Calculated properties

* CaMn₂O₄ in P1̄, no. 2: r2SCAN+U spacing between the uppermost valence band and the next one of like spin 0.65 eV
* Ba₂PbSrO₄ in Cmmm, no. 65: LDA (VWN) average electron effective mass 0.56 m₀
* AgAu₄Zn₁₀ in R3̄m, no. 166: r2SCAN width of the hyperbolic region 0.00 eV, average interband ε₂ between 800 and 2500 nm 22
* Nowotny–Juza lithium zinc phosphide: r2SCAN average second-order on-site IFC of Li atoms 54 N/m, average second-order on-site IFC of Zn atoms 85 N/m, average second-order on-site IFC of P atoms 147 N/m
* ordered Hg₀.₂₅Zn₀.₇₅S₀.₂₅Te₀.₇₅ in P3m1, no. 156: r2SCAN+rVV10 formation energy per atom -0.47 eV atom⁻¹
* Ca₆AgIn₂ in P4₂/mnm, no. 136: r2SCAN electron–phonon coupling constant times mean square phonon energy (r2SCAN, including any spin–orbit correction) 23 meV², α²F-weighted log-average phonon energy from r2SCAN, including any correction for SOC 10.4 meV, thermodynamic critical field Hc at 0 K 0 mT
* bilayer with MgAl₂S₄ on top of MgAl₂Se₄: r2SCAN+rVV10 with HSE06 band edges CBO (MgAl₂S₄ relative to MgAl₂Se₄) 0.344 eV
* AgPuI₄ in P2/m, no. 10: r2SCAN+rVV10 cohesive energy of the solid 3.13 eV atom⁻¹, density ρ 6.25 g/cc, heat of formation with spin-orbit effects included -0.982 eV atom⁻¹
* CrFCl₂ in Immm, no. 71, +2% biaxial strain in the (001) plane, other dimensions held: HSE06 net magnetic moment μ 0.75 μB/atom
* Al3P2As in P-4m2, at 4 GPa: r2SCAN a-axis lattice constant 3.864 Å, unit-cell edge length c 16.36 Å, density ρ 2.961 g/cc, average nearest-neighbor distance 2.360 Å, d_min(Al–first shell) 2.346 Å, longest Al bond length in the first coordination shell 2.403 Å
* CaMgAgGa in F4̄3m, no. 216: r2SCAN lightness in the CIE L*a*b* color space 88, a* value -3, b* 7, CIELAB chroma C* 8
* AgPtAsS2 in Cmc21, (001) surface, ending in As over AgPt, from the bulk band edges: r2SCAN E_vac − E_CBM 4.75 eV
* Cs₃Mo₂Cl₉ in P6₃/mmc, no. 194: r2SCAN+U+rVV10 electric field gradient (EFG) Vzz at molybdenum nuclei -0.109 ×10²¹ V/m², EFG asymmetry (Mo) 0.04, size of the Mo NMR quadrupolar coupling CQ 0.058 MHz, Mo NQR frequency ν_NQR (highest line) 0.017 MHz
* C₁₂H₃₆Cl₃CrO₆S₆ in R3̄, no. 148: r2SCAN+rVV10 closest H–C contact distance 1.09 Å, closest O–S contact distance 1.55 Å, closest Cr–O contact distance 1.98 Å, closest H–Cl contact distance 2.50 Å
* InSiTe3 in P-31m: r2SCAN+rVV10 F_vib including zero-point energy at 50 K 26 meV/atom, F_vib including zero-point energy at 100 K 19 meV/atom, F_vib including zero-point energy at 200 K -8 meV/atom, F_vib including zero-point energy at 298 K -46 meV/atom, F_vib including zero-point energy at 600 K -204 meV/atom, F_vib including zero-point energy at 1000 K -474 meV/atom
* CaCo₃SnGe in P6̄m2, no. 187: r2SCAN calculated band gap 0.00 eV
* Ta₄CuAl₃ in P3m1, no. 156: EAM (force field) lowest ω_opt(Γ) (< 0 if imaginary) -41.76 1/cm
* TaRh7 in Fm-3m: rev-vdW-DF2 electronic density of states near the Fermi level (within about 0.2 eV) 1.014 states/eV per atom
* YPd2Si2 in I4/mmm: r2SCAN absorption cross section per unit volume of a small sphere in water from 400 to 700 nm 27 μm²/μm³, absorption cross section per unit volume of a small sphere in water from 700 to 1350 nm 5.9 μm²/μm³
* La₂MgAg₄Al₃ in P4̄m2, no. 115: r2SCAN electric field gradient (EFG) Vzz at lanthanum nuclei 6.23 ×10²¹ V/m², EFG asymmetry (La) 0.23, size of the La NMR quadrupolar coupling CQ 31.1 MHz, La NQR frequency ν_NQR (highest line) 6.62 MHz, electric field gradient (EFG) Vzz at magnesium nuclei 0.91 ×10²¹ V/m², EFG asymmetry (Mg) 0.00
* Cs₃AuIBr in Imm2, no. 44: PET-OMat-S (machine-learned potential) average volume per atom 54.4 Å³ per atom
* FrBiCl₁₄ in P1, no. 1: r2SCAN+rVV10 shortest Cl–Cl bond length 2.02 Å, closest Bi–Cl contact distance 2.47 Å, closest Fr–Cl contact distance 3.53 Å
* Sc₅FeZn₄ in P4/mmm, no. 123: PBEsol (remark: without LO-TO splitting) highest Γ-point phonon frequency 295 1/cm
* Hf₄SnC₂Sb in P6̄m2, no. 187: r2SCAN closest Hf–C contact distance 2.29 Å, closest Hf–Sb contact distance 2.98 Å, closest Hf–Sn contact distance 3.06 Å
* a-Ni–Al–P (64 at.% Ni, 20 at.% Al and 16 at.% P): r2SCAN (remark: a learned potential made the glass; this method failed its lab check) thermal conductivity κ at 100 K 2.13 W/mK, thermal conductivity κ at 150 K 3.02 W/mK, thermal conductivity κ at 200 K 3.86 W/mK, thermal conductivity κ at 250 K 4.69 W/mK, thermal conductivity κ at 400 K 7.19 W/mK, thermal conductivity κ at 500 K 8.87 W/mK
* TcOF3 in P212121: r2SCAN conduction-band effective mass along b 0.32 m₀, electron effective mass along c 8.9 m₀, electron effective mass along [100] 20 m₀
* dehydroxylated pyrophyllite (Al2Si4O11) in P-1, interstitial O, in the growth that favours it most: r2SCAN+rVV10 with HSE06 band edges (remark: further charges may be stable) charge-state 0 formation energy (EF at the VB maximum) 1.73 eV, charge-state -1 formation energy (EF at the VB maximum) 4.07 eV, charge-state -2 formation energy (EF at the VB maximum) 7.71 eV
* SrAg₆Al₆ in Immm, no. 71: r2SCAN closest Ag–Al contact distance 2.70 Å, shortest Al–Al bond length 2.70 Å, closest Sr–Ag contact distance 3.14 Å
* RbAg2FeV2O8 in P-3: r2SCAN+U highest lattice vibrational frequency 960 1/cm, highest longitudinal-optic mode frequency at the Brillouin zone centre 951 1/cm, average phonon frequency 327 1/cm, Debye temperature ΘD based on the mean phonon frequency ⟨ω⟩ 628 K, widest gap in the phonon density of states 269 1/cm, E_ZPE 60.8 meV/atom
* lead zirconate (PbZrO₃) in Imma, no. 74, negative charge carriers (e⁻): r2SCAN + spin-orbit coupling (PF/τ)_max (300 K) 2.6 ×10¹⁰ W/(m K² s), (PF/τ)_max (600 K) 7.2 ×10¹⁰ W/(m K² s), (PF/τ)_max (900 K) 13 ×10¹⁰ W/(m K² s)
* La₂Pt₄GaGe₃ in P4̄m2, no. 115: r2SCAN density ρ 11.5 g/cc
* NiFe(PO₄)₂ in P2₁/m, no. 11: r2SCAN+U electric field gradient (EFG) Vzz at nickel nuclei 1.63 ×10²¹ V/m², EFG asymmetry (Ni) 0.72, size of the Ni NMR quadrupolar coupling CQ 6.37 MHz, Ni NQR frequency ν_NQR (highest line) 3.45 MHz, electric field gradient (EFG) Vzz at iron nuclei 5.91 ×10²¹ V/m², EFG asymmetry (Fe) 0.66